{"formula": "Ti3B4O6N4", "sg": "#149", "xc": "r²SCAN", "density [g/cm³]": 3.00, "energy above competing phases [meV/atom]": 103, "cohesive energy [eV/atom]": 6.70}
{"formula": "GaVF6", "sg": "R-3", "case": "at 300 K", "xc": "r²SCAN+U", "lattice thermal conductivity (a) [W/(m K)]": 8.5, "lattice thermal conductivity (b) [W/(m K)]": 8.5, "lattice thermal conductivity (c) [W/(m K)]": 12}
{"formula": "RbPoS3", "sg": "#2", "xc": "r²SCAN+SOC", "valence spin splitting [meV]": 0.00, "valence spin splitting coefficient α [eV Å]": 0.00, "conduction spin splitting [meV]": 0.00, "conduction spin splitting coefficient α [eV Å]": 0.00}
{"formula": "C2N2Te", "sg": "Cmce", "xc": "PBEsol0", "computed band gap [eV]": 4.9}